Simulation summary

BCoFeMn [F-43m, #216]
functional: DFT (r2SCAN)
volumetric mass density: 7.90 g/cc
E_hull (compound itself excluded from the hull): 537 meV per atom
cohesion energy: 4.51 eV per atom
DOS at E_F: 0.48 per eV per atom

La2Ni2In [P4/mbm]
functional: DFT (r2SCAN)
volumetric mass density: 7.52 g/cc
E_hull (compound itself excluded from the hull): 16 meV per atom
cohesion energy: 4.35 eV per atom
DOS at E_F: 0.68 per eV per atom

trigonal Se
functional: DFT (PBE)
volumetric mass density: 4.40 g/cc
E_hull (compound itself excluded from the hull): 7 meV per atom
cohesion energy: 2.62 eV per atom
measured: density 4.79 g/cm³ (α, blue, hexagonal, 293 K), cohesive energy 2.35 eV per atom (sublimation energy)

V2Al [I4/mmm]
functional: DFT (r2SCAN)
volumetric mass density: 5.05 g/cc
cohesion energy: 4.54 eV per atom
DOS at E_F: 0.84 per eV per atom

BeMgTe₄Zn₂ [Pc, #7]
functional: r²SCAN+rVV10
volumetric mass density: 5.03 g/cc
E_hull (compound itself excluded from the hull): 27 meV per atom
cohesion energy: 3.00 eV per atom

Hg6I5Cl [P3m1]
functional: r²SCAN+rVV10
volumetric mass density: 7.32 g/cc
E_hull (compound itself excluded from the hull): 61 meV per atom
cohesion energy: 1.39 eV per atom

Tl3ErBr6 [C2]
functional: r²SCAN+rVV10
volumetric mass density: 5.57 g/cc
E_hull (compound itself excluded from the hull): 39 meV per atom

OV [Cmc2₁, #36]
functional: r²SCAN+U+rVV10
volumetric mass density: 5.58 g/cc
E_hull (compound itself excluded from the hull): 43 meV per atom
measured: OV (rock-salt, Fm-3m): density 5.758 g/cm³ (287 K)

FeSi2 [P4/mmm]
functional: DFT (r2SCAN)
volumetric mass density: 5.06 g/cc
E_hull (compound itself excluded from the hull): 71 meV per atom
cohesion energy: 4.88 eV per atom
DOS at E_F: 0.30 per eV per atom
measured: density 4.99 g/cm³ (ferdisilicite (tetragonal))

LiLa2Sn4 [Amm2]
functional: DFT (r2SCAN)
volumetric mass density: 6.57 g/cc
E_hull (compound itself excluded from the hull): -12 meV per atom
cohesion energy: 3.94 eV per atom
DOS at E_F: 0.25 per eV per atom

C₄HgN₄S₄Zn [I-4, #82]
functional: DFT (r2SCAN)
volumetric mass density: 2.91 g/cc
E_hull (compound itself excluded from the hull): 273 meV per atom
cohesion energy: 4.43 eV per atom

Cu₃Se₂TaTe₂ [Cmm2, #35]
functional: DFT (r2SCAN)
volumetric mass density: 6.61 g/cc
E_hull (compound itself excluded from the hull): 2 meV per atom
cohesion energy: 4.12 eV per atom

MnNiAs [P-62m]
functional: DFT (r2SCAN)
volumetric mass density: 7.64 g/cc
DOS at E_F: 0.39 per eV per atom

Ac2NiMnO6 [I4/mmm]
functional: r²SCAN+U
volumetric mass density: 9.09 g/cc
E_hull (compound itself excluded from the hull): 12 meV per atom

H₃Nb₃Pd [P4/mmm, #123]
functional: DFT (PBE)
volumetric mass density: 8.54 g/cc
E_hull (compound itself excluded from the hull): 34 meV per atom
cohesion energy: 4.72 eV per atom
DOS at E_F: 0.44 per eV per atom

BCo₄Y [P6/mmm, #191]
functional: DFT (r2SCAN)
volumetric mass density: 7.54 g/cc
cohesion energy: 5.07 eV per atom